Calculated properties

compound & space group & system & theory & remark & result & expt. \\
\hline
cubic CaSiO3 perovskite & Pm-3m & - & r²SCAN & - & optical dielectric constant 3.55; ionic permittivity 16.4; refraction index 1.88; birefringence Δn 0.000; optical reflectivity at photon energies below E$_g$ 0.094; electronic polarisability 4.99 Å³ per formula unit & CaSiO3 (wollastonite, P-1): refractive index 1.63 (at 589 nm, single value), size of the birefringence 0.014 (at 589 nm, gamma minus alpha) \\
Cs$_2$OSeCl$_4$ & Cmcm & - & r2SCAN+rVV10 & - & chlorine electric field gradient (V$_{zz}$) 15.7 ×10²¹ V/m²; chlorine electric field gradient (EFG) asymmetry parameter 0.08; Cl quadrupolar coupling magnitude 31.1 MHz; position of the highest-frequency peak in the chlorine NQR spectrum 15.6 MHz & - \\
LaNiRuSi$_2$ & I$\bar{4}$m2 & - & r²SCAN & - & formation enthalpy -0.82 eV atom⁻¹ & - \\
Ba$_2$SiSe$_4$ & P2$_1$/m & Br on the Se site, on the 2e position, fractional coordinates 0.64, 0.25, 0.95 & HSE06 & further charges may be stable & ε(+1/−1) − E$_v$ 2.01 eV; E$_c$ − ε(+1/−1) 1.24 eV & - \\
Cu$_2$As & P4/nmm & - & r²SCAN & - & average Cu Bader charge 0.21 e; average As Bader charge -0.42 e & - \\
CdZn4Se4Te & R3m & -1.6% biaxial strain in the (11-20) plane & r²SCAN & - & lowest zone-centre optic mode frequency (negative when imaginary) 23.50 cm-1 & - \\
Ba2SrTeO6 & C2/m & (001) surface, ending in half a plane of Sr over O & r²SCAN & - & surface energy γ 1.10 J/m^2 & - \\
P42/mmc PtS(101) on Cmc21 Y3GaO6(110) & - & - & r2SCAN+rVV10 with HSE06 band edges & - & valence band offset E$_v$(PtS) − E$_v$(Y$_3$GaO$_6$) 2.07 eV; conduction band offset E$_c$(PtS) − E$_c$(Y$_3$GaO$_6$) -1.79 eV & - \\
Ba$_2$Si & Pnma & K on the Ba site, growth environment most conducive to this defect, lattice site 4c (0.02, 0.25, 0.17) & r2SCAN with HSE06 band edges & - & defect formation energy at the valence band maximum (q = 0) 0.84 eV; defect formation energy at the valence band maximum (q = -1) 0.84 eV & - \\
Zn$_4$P$_6$N$_{12}$Se & I$\bar{4}$3m & (100) surface, outermost layer 4 N, subsurface 2 Zn, from the bulk band edges & r²SCAN & - & E$_{vac}$ − E$_{CBM}$ 2.40 eV & - \\
Sr$_2$SnPtO$_6$ & Fm$\bar{3}$m & - & HSE06 & - & calculated energy gap 1.50 eV & - \\
Cd$_4$SSe$_3$ & I$\bar{4}$2m & - & GGA-PBEsol & - & lowest zone-centre optic mode frequency (negative when imaginary) 42.97 cm-1 & - \\